DFT results

According to r2SCAN+rVV10 shifted to the HSE06 gap, rhombohedral Bi<sub>2</sub>GeSe<sub>4</sub> (#160) has a calculated absorption edge offset above E<sub>g</sub> of 0.01 eV, a direct-transition absorption onset at α = 10 × 10⁴ cm⁻¹ of 1.11 eV, a direct contribution to the absorption coefficient at 589 nm of 35 per μm and a photovoltaic efficiency limit of a 0.5 μm film from direct optical transitions of 12.5 %.

According to r2SCAN with HSE06 band edges, an oxygen vacancy (V<sub>O</sub>) in orthorhombic MgSn<sub>2</sub>O<sub>5</sub> (#63) (crystallographic site 8f, atomic coordinates (0, 0.05, 0.12)) (remark: further charges may be stable) has a PL band width W(300 K) for hole capture by the +1 state of 0.70 eV.

Experiment gives Kr (solid, Fm-3m) a band gap of 11.7 eV (from Wannier series limit, n=2 and 3 lines, optical exciton series). According to MS1, Kr (R-3m) has a calculated bandgap energy of 8.11 eV.

According to r2SCAN meta-GGA, rhombohedral InNbF<sub>6</sub> (#166) has a V/N of 16.8 Å³ per atom.